[r2SCAN + spin-orbit coupling] (NH4)2C8O4F4 (C2/m): r2SCAN+SOC band gap = 3.36 eV
[r2SCAN] Hf6Ni16Si7 (Fm-3m): rms vibrational amplitude of hafnium along a single axis at T = 0 K = 0.029 Å, rms vibrational amplitude of nickel along a single axis at T = 0 K = 0.039 Å, rms vibrational amplitude of silicon along a single axis at T = 0 K = 0.045 Å
[r2SCAN] Sc3BeC2H2F (P6_3mc): computed band gap E_g = 0.41 eV
[r2SCAN] VMoPt4 (Pmmm), on the lattice of NbMoPt4: mean distance to the closest neighbouring atom = 2.746 Å, ⟨d⟩ from the V site to its 12 NNs = 2.783 Å
[r2SCAN] Sc3Ag4Si4 (Immm): imaginary part of the interband dielectric function at 0.5 eV = 45, imaginary part of the interband dielectric function at 0.75 eV = 28, imaginary part of the interband dielectric function at 1 eV = 29, imaginary part of the interband dielectric function at 1.25 eV = 28, imaginary part of the interband dielectric function at 1.5 eV = 21, imaginary part of the interband dielectric function at 2 eV = 17
[r2SCAN] ScCuAg2 (I-4m2): imaginary part of the interband dielectric function at 3 eV = 12, imaginary part of the interband dielectric function at 5 eV = 5.5
[r2SCAN+rVV10] TaNb2S6 (C2/m): elastic modulus c11 = 55.8 GPa, elastic modulus c12 = 17.6 GPa, elastic modulus c13 = 49.3 GPa, elastic modulus c22 = 168 GPa, elastic modulus c23 = 22.8 GPa, elastic modulus c33 = 80.0 GPa
[r2SCAN] monoclinic HfO2 (P2_1/c), Ba_Hf–Zr_Hf complex (remark: the host may rearrange around Ba_Hf–Zr_Hf(+1); a lower state of Ba_Hf–Zr_Hf(+1) may be missing; the host may rearrange around Ba_Hf(+1); a lower state of Ba_Hf(+1) may be missing): pairing energy (Ba_Hf⁺¹ + Zr_Hf⁰ → (Ba_Hf–Zr_Hf)⁺¹, energy cost of separating the pair) = -0.03 eV
[HSE06] SrCuInP2 (C2/m): computed band gap E_g = 0.91 eV
[r2SCAN] Ba3PtIn3 (C2/m): electronic density of states N(E_F) with SO coupling = 0.74 per eV per atom
[r2SCAN with HSE06 band edges] orthorhombic YAlO3, V_O center, Wyckoff position 4c at (0.48, 0.25, 0.58) (remark: further charges may be stable): no. of unpaired e⁻ (charge +2) = 0.00, no. of unpaired e⁻ (charge +1) = 1, no. of unpaired e⁻ (charge 0) = 0.00, no. of unpaired e⁻ (charge -1) = 1, no. of unpaired e⁻ (charge -2) = 2
[HSE06] Hf3ZrS8 (R-3m), Hf vacancy: E(+2/0) - E_VBM = 0.59 eV, E_CBM - E(+2/0) = 1.11 eV, E(0/−2) - E_VBM = 1.11 eV, E_CBM - E(0/−2) = 0.59 eV, E(−2/−4) - E_VBM = 1.51 eV, E_CBM - E(−2/−4) = 0.19 eV